First-principles data

We ran AM05 on rhombohedral LiNO3 [No. 167] and found that its volume of the unit cell (hexagonal axes) is 296.7 Å³ and its number of atoms in the cell is 30.
We ran DFT (PBEsol) on NaIn3As2Te2 [P-4m2] and found that its cell volume is 261.2 Å³ and its number of formula units Z is 1.